Simulation summary

At the r²SCAN level, Y2IrPd3Ge4 (P4mm) shows a DOS(EF) (with SOC) of 0.48 per eV per atom.

According to r2SCAN+rVV10 with HSE06 band edges, Tm on Li's site in LiAl(NH2)4 (P21/c) (remark: further charges may be stable) has a zero-phonon transition energy for hole capture by the q = +1 defect of 3.32 eV, a dFC (hole capture, initial charge state +1) of 0.75 eV, a ⟨ħω⟩ (h⁺ capture, initial q = +1) of 88 meV, a classical nonradiative hole-trapping barrier (defect charge +1 before capture) of 2.21 eV, a peak emission energy Eem for hole capture at charge +1 (if radiative) of 2.57 eV and a free-to-bound emission linewidth at 300 K (hole capture in charge state +1) of 0.62 eV.

According to HSE06, Sb2TeS2 (R3m) has a calculated lowest direct bandgap of 1.05 eV and a bandgap calculated with spin–orbit coupling (SOC) of 0.71 eV.

According to r²SCAN, BaIrAs2 (Cmcm) has an average interband ε₂ between 800 and 2500 nm of 26.

According to MGGAC, CdAu4As2 (R-3m) has a mean density of states in a window of roughly ±0.2 eV centred on EF of 0.192 states/eV per atom.

At the r2SCAN+U level, Ti2V2O7 (C2/m) shows a cell volume per atom of 12.1 Å³ per atom.

At the r2SCAN+U+rVV10 level, TiW2O7 (P21) shows a cell volume per atom of 11.3 Å³ per atom.

According to r2SCAN+rVV10, YSi2(001) (I41/amd) on Ge3N4(10-10) (P31c) has a shortest distance across the interface of 1.69 angstrom and an interface dipole (ID) of 0.55 eV.

According to PBEsol, Eu2ZnH6 (P-3m1) has a cell volume per atom of 10.1 Å³ per atom.

According to r2SCAN+rVV10, Fe3Co7 (C2/m) has a cell volume per atom of 11.1 Å³ per atom.

According to r²SCAN, RbLaPbF6 (P3) (fixed CsLaPbF6 cell) (remark: without LO-TO splitting) has a maximum zone-center phonon frequency (no LO-TO splitting) of 373 cm⁻¹.

According to PBEsol, Mg2MoWN4 (C2/m) has a cell volume per atom of 9.6 Å³ per atom.